Computed values

We ran r²SCAN on Dy3WO6(BO3) [P63] and found that its Pugh's ratio B/G is 2.03, its longitudinal sound velocity vL is 5.24 km/s, its transverse speed of sound is 2.86 km/s, its Debye-averaged speed of sound is 3.19 km/s, its ΘD is 417 K and its lower limit of lattice thermal conductivity is 1.2 W/m-K.
We ran r2SCAN+rVV10 on monoclinic Sr₃Ag₂Bi₄ [No. 12] (remark: metallic, and in good metals electrons carry most of the heat) and found that its Pugh's ratio B/G is 3.67, its longitudinal sound velocity vL is 2.69 km/s, its transverse speed of sound is 1.20 km/s, its Debye-averaged speed of sound is 1.36 km/s, its ΘD is 129 K and its lower limit of lattice thermal conductivity is 0.29 W/m-K.
We ran r²SCAN on tetragonal Y₄ZrP₅ [No. 139] (remark: metallic, and in good metals electrons carry most of the heat) and found that its Pugh's ratio B/G is 1.41, its longitudinal sound velocity vL is 6.49 km/s, its transverse speed of sound is 3.92 km/s, its Debye-averaged speed of sound is 4.33 km/s, its ΘD is 461 K and its lower limit of lattice thermal conductivity is 1.0 W/m-K.
We ran r²SCAN on Ti6Ni5Ga [P-1] (remark: metallic, and in good metals electrons carry most of the heat) and found that its Pugh's ratio B/G is 3.24, its longitudinal sound velocity vL is 5.80 km/s, its transverse speed of sound is 2.71 km/s, its Debye-averaged speed of sound is 3.05 km/s, its ΘD is 379 K and its lower limit of lattice thermal conductivity is 1.1 W/m-K.
When cubic MnFeRuGe [No. 216] is calculated with r²SCAN (remark: metallic, and in good metals electrons carry most of the heat), the Pugh's ratio B/G is 1.84, the longitudinal sound velocity vL is 5.47 km/s, the transverse speed of sound is 3.07 km/s, the Debye-averaged speed of sound is 3.42 km/s, the ΘD is 435 K and the lower limit of lattice thermal conductivity is 1.2 W/m-K.
When tetragonal TaMn₃Ni₁₂ [No. 123] is calculated with r²SCAN (remark: metallic, and in good metals electrons carry most of the heat), the Pugh's ratio B/G is 1.97, the longitudinal sound velocity vL is 5.87 km/s, the transverse speed of sound is 3.23 km/s, the Debye-averaged speed of sound is 3.60 km/s, the ΘD is 476 K and the lower limit of lattice thermal conductivity is 1.4 W/m-K.
We ran r²SCAN on monoclinic IrSiTe [No. 14] and found that its Pugh's ratio B/G is 1.53, its longitudinal sound velocity vL is 5.21 km/s, its transverse speed of sound is 3.08 km/s, its Debye-averaged speed of sound is 3.41 km/s, its ΘD is 378 K and its lower limit of lattice thermal conductivity is 0.88 W/m-K.
When monoclinic ordered AgTe₀.₅SeS₀.₅ [No. 9] is calculated with r2SCAN+rVV10, the Pugh's ratio B/G is 1.98, the longitudinal sound velocity vL is 2.32 km/s, the transverse speed of sound is 1.28 km/s, the Debye-averaged speed of sound is 1.42 km/s, the ΘD is 149 K and the lower limit of lattice thermal conductivity is 0.34 W/m-K.
We ran r2SCAN+rVV10 on monoclinic ordered La₃SiTe₁.₅S₀.₅ [No. 12] (remark: metallic, and in good metals electrons carry most of the heat) and found that its Pugh's ratio B/G is 1.79, its longitudinal sound velocity vL is 4.35 km/s, its transverse speed of sound is 2.46 km/s, its Debye-averaged speed of sound is 2.74 km/s, its ΘD is 259 K and its lower limit of lattice thermal conductivity is 0.52 W/m-K.
We ran r²SCAN on ZrNiPdAl [P-3m1] (remark: metallic, and in good metals electrons carry most of the heat) and found that its Pugh's ratio B/G is 2.82, its longitudinal sound velocity vL is 5.59 km/s, its transverse speed of sound is 2.75 km/s, its Debye-averaged speed of sound is 3.08 km/s, its ΘD is 366 K and its lower limit of lattice thermal conductivity is 0.98 W/m-K.
We ran r²SCAN on cubic AgFeCr₄Se₈ [No. 216] and found that its Pugh's ratio B/G is 2.63, its longitudinal sound velocity vL is 4.47 km/s, its transverse speed of sound is 2.25 km/s, its Debye-averaged speed of sound is 2.52 km/s, its ΘD is 271 K and its lower limit of lattice thermal conductivity is 0.65 W/m-K.
We ran r2SCAN+U on triclinic TiW₃(PO₄)₆ [No. 1] and found that its Pugh's ratio B/G is 1.40, its longitudinal sound velocity vL is 4.95 km/s, its transverse speed of sound is 3.00 km/s, its Debye-averaged speed of sound is 3.31 km/s, its ΘD is 411 K and its lower limit of lattice thermal conductivity is 1.1 W/m-K.
When tetragonal CaSnSe₂F [No. 129] is calculated with r2SCAN+rVV10 (remark: metallic, and in good metals electrons carry most of the heat), the Pugh's ratio B/G is 1.99, the longitudinal sound velocity vL is 4.07 km/s, the transverse speed of sound is 2.23 km/s, the Debye-averaged speed of sound is 2.49 km/s, the ΘD is 263 K and the lower limit of lattice thermal conductivity is 0.60 W/m-K.
When hexagonal Er(OH)₃ [No. 176] is calculated with r²SCAN, the Pugh's ratio B/G is 2.30, the longitudinal sound velocity vL is 4.74 km/s, the transverse speed of sound is 2.48 km/s, the Debye-averaged speed of sound is 2.78 km/s, the ΘD is 409 K and the lower limit of lattice thermal conductivity is 1.3 W/m-K.
When Ti7Zn2In3 [Fmmm] is calculated with r²SCAN (remark: metallic, and in good metals electrons carry most of the heat), the Pugh's ratio B/G is 2.17, the longitudinal sound velocity vL is 5.12 km/s, the transverse speed of sound is 2.74 km/s, the Debye-averaged speed of sound is 3.06 km/s, the ΘD is 348 K and the lower limit of lattice thermal conductivity is 0.86 W/m-K.
When monoclinic NH₄LiPO₃F [No. 14] is calculated with r2SCAN+rVV10, the Pugh's ratio B/G is 2.36, the longitudinal sound velocity vL is 5.85 km/s, the transverse speed of sound is 3.04 km/s, the Debye-averaged speed of sound is 3.40 km/s, the ΘD is 494 K and the lower limit of lattice thermal conductivity is 1.6 W/m-K.
We ran r²SCAN on monoclinic La₂PtZn [No. 11] (remark: metallic, and in good metals electrons carry most of the heat) and found that its Pugh's ratio B/G is 4.57, its longitudinal sound velocity vL is 3.02 km/s, its transverse speed of sound is 1.24 km/s, its Debye-averaged speed of sound is 1.41 km/s, its ΘD is 141 K and its lower limit of lattice thermal conductivity is 0.35 W/m-K.
When GaAl7N8 [Cm] is calculated with r²SCAN, the Pugh's ratio B/G is 1.61, the longitudinal sound velocity vL is 10.2 km/s, the transverse speed of sound is 5.96 km/s, the Debye-averaged speed of sound is 6.61 km/s, the ΘD is 898 K and the lower limit of lattice thermal conductivity is 2.6 W/m-K.
When monoclinic double perovskite Sr₂InNbO₆ is calculated with r²SCAN, the Pugh's ratio B/G is 2.02, the longitudinal sound velocity vL is 6.67 km/s, the transverse speed of sound is 3.64 km/s, the Debye-averaged speed of sound is 4.06 km/s, the ΘD is 508 K and the lower limit of lattice thermal conductivity is 1.4 W/m-K.
We ran r²SCAN on monoclinic Cu₂CdSnSe₂S₂ [No. 5] and found that its Pugh's ratio B/G is 2.77, its longitudinal sound velocity vL is 4.29 km/s, its transverse speed of sound is 2.12 km/s, its Debye-averaged speed of sound is 2.38 km/s, its ΘD is 250 K and its lower limit of lattice thermal conductivity is 0.59 W/m-K.
We ran r²SCAN on trigonal Ca₂MgAu₆ [No. 164] (remark: metallic, and in good metals electrons carry most of the heat) and found that its Pugh's ratio B/G is 7.17, its longitudinal sound velocity vL is 2.95 km/s, its transverse speed of sound is 1.01 km/s, its Debye-averaged speed of sound is 1.15 km/s, its ΘD is 125 K and its lower limit of lattice thermal conductivity is 0.37 W/m-K.
When tetragonal ZrPt₅Ga [No. 123] is calculated with r²SCAN (remark: metallic, and in good metals electrons carry most of the heat), the Pugh's ratio B/G is 2.38, the longitudinal sound velocity vL is 4.48 km/s, the transverse speed of sound is 2.33 km/s, the Debye-averaged speed of sound is 2.60 km/s, the ΘD is 305 K and the lower limit of lattice thermal conductivity is 0.79 W/m-K.
We ran r²SCAN on tetragonal ordered Ni₃Sn₀.₅Si₀.₅ [No. 123] (remark: metallic, and in good metals electrons carry most of the heat) and found that its Pugh's ratio B/G is 2.21, its longitudinal sound velocity vL is 6.08 km/s, its transverse speed of sound is 3.23 km/s, its Debye-averaged speed of sound is 3.61 km/s, its ΘD is 477 K and its lower limit of lattice thermal conductivity is 1.4 W/m-K.
We ran r2SCAN+rVV10 on CoAuTe4 [P2/m] (remark: metallic, and in good metals electrons carry most of the heat) and found that its Pugh's ratio B/G is 1.32, its longitudinal sound velocity vL is 3.13 km/s, its transverse speed of sound is 1.92 km/s, its Debye-averaged speed of sound is 2.12 km/s, its ΘD is 215 K and its lower limit of lattice thermal conductivity is 0.45 W/m-K.
We ran r2SCAN+rVV10 on trigonal Sn₂TeS₆ [No. 162] and found that its Pugh's ratio B/G is 1.73, its longitudinal sound velocity vL is 3.67 km/s, its transverse speed of sound is 2.10 km/s, its Debye-averaged speed of sound is 2.33 km/s, its ΘD is 241 K and its lower limit of lattice thermal conductivity is 0.53 W/m-K.
When tetragonal Hf₄MnPd₃ [No. 123] is calculated with r²SCAN (remark: metallic, and in good metals electrons carry most of the heat), the Pugh's ratio B/G is 3.74, the longitudinal sound velocity vL is 4.15 km/s, the transverse speed of sound is 1.84 km/s, the Debye-averaged speed of sound is 2.08 km/s, the ΘD is 239 K and the lower limit of lattice thermal conductivity is 0.65 W/m-K.
When hexagonal BaGeO₃ [No. 189] is calculated with r²SCAN, the Pugh's ratio B/G is 2.17, the longitudinal sound velocity vL is 4.41 km/s, the transverse speed of sound is 2.36 km/s, the Debye-averaged speed of sound is 2.63 km/s, the ΘD is 299 K and the lower limit of lattice thermal conductivity is 0.74 W/m-K.
When AsP3 [Cm] is calculated with r2SCAN+rVV10, the Pugh's ratio B/G is 1.21, the longitudinal sound velocity vL is 4.69 km/s, the transverse speed of sound is 2.94 km/s, the Debye-averaged speed of sound is 3.24 km/s, the ΘD is 341 K and the lower limit of lattice thermal conductivity is 0.74 W/m-K.
When monoclinic LiDyO₂ [No. 14] is calculated with r²SCAN, the Pugh's ratio B/G is 2.29, the longitudinal sound velocity vL is 5.33 km/s, the transverse speed of sound is 2.80 km/s, the Debye-averaged speed of sound is 3.13 km/s, the ΘD is 397 K and the lower limit of lattice thermal conductivity is 1.1 W/m-K.
When rhombohedral ZrAg₂Zn₉ [No. 166] is calculated with r²SCAN (remark: metallic, and in good metals electrons carry most of the heat), the Pugh's ratio B/G is 3.35, the longitudinal sound velocity vL is 4.22 km/s, the transverse speed of sound is 1.95 km/s, the Debye-averaged speed of sound is 2.20 km/s, the ΘD is 264 K and the lower limit of lattice thermal conductivity is 0.74 W/m-K.
When tetragonal Ag₄TiTe₄ [No. 121] is calculated with r2SCAN+rVV10, the Pugh's ratio B/G is 3.67, the longitudinal sound velocity vL is 3.12 km/s, the transverse speed of sound is 1.39 km/s, the Debye-averaged speed of sound is 1.57 km/s, the ΘD is 153 K and the lower limit of lattice thermal conductivity is 0.35 W/m-K.
We ran r²SCAN on stannite Cu₂MnSnSe₄ and found that its Pugh's ratio B/G is 2.80, its longitudinal sound velocity vL is 4.07 km/s, its transverse speed of sound is 2.00 km/s, its Debye-averaged speed of sound is 2.25 km/s, its ΘD is 233 K and its lower limit of lattice thermal conductivity is 0.54 W/m-K.